Simulation summary

Formula, Symmetry, Theory, Result
Rb2IrO2F4, No. 12, r²SCAN, unit cell volume (Z = 2) 295.1 Å³
SrCdNi6O8 (strontium cadmium nickel oxide), No. 200, r²SCAN, unit cell volume (Z = 1) 164.1 Å³
L12 Ni3Mn, Pm-3m, SevenNet-0 (machine-learned potential), unit cell volume (Z = 1) 45.07 Å³
HoCCl6, No. 2, r2SCAN+rVV10, unit cell volume 865.0 Å³; number of formula units Z 4
PbBi2Si3O9(TeO3), No. 198, r²SCAN, unit cell volume (76 atoms) 1088 Å³
Li4Si3O8, No. 82, r²SCAN, unit cell volume (30 atoms) 303.6 Å³
Ti2MoAl, Fm-3m, rev-vdW-DF2, unit cell volume 253.6 Å³; number of formula units Z 4
rutile hafnium dioxide, No. 136, GGA-PBEsol, unit cell volume (Z = 2) 74.00 Å³
barium selenite, No. 11, MACE-MPA-0+D3(BJ) (machine-learned potential), unit cell volume (10 atoms) 178.4 Å³
Ti-Ni compound TiNi5, No. 65, HISS, unit cell volume (Z = 2) 130.9 Å³
Hf2C (hafnium carbide), No. 166, r2SCAN+D4, unit cell volume (hexagonal axes) 146.3 Å³; number of formula units Z 3
IrIn2, Fddd, GGA-PBE, unit cell volume (Z = 16) 985.6 Å³; volume per atom 20.53 Å³